As3Hg6P in R-3m by PET-MAD-S 1.6 (machine-learned potential) -> cell volume V (hexagonal axes) 792.2 Å³, number of formula units Z 3, volume per atom 26.41 Å³
Li4AuCl3 in Pm-3m by hybrid DFT (HSE06) -> cell volume V (Z = 1) 142.7 Å³, volume per atom 17.84 Å³
LiTlC in F-43m by MS2 -> cell volume V 169.1 Å³, number of formula units Z 4, volume per atom 14.09 Å³
CuLi2Sb in F-43m by DFT-PBEsol -> cell volume V (16 atoms) 243.7 Å³
Mg3TaNb2N6 in C2/m by PET-OMat-S (machine-learned potential) -> cell volume V (24 atoms) 255.7 Å³
pyrochlore Lu2Zr2O7 in Fd-3m by DFT-PBE -> cell volume V (Z = 8) 1155 Å³
Br2Cs in C2/m by DFT-PBEsol -> cell volume V (12 atoms) 535.0 Å³
CaMoN3 in C2/m by DFT (r2SCAN) -> cell volume V (Z = 4) 279.2 Å³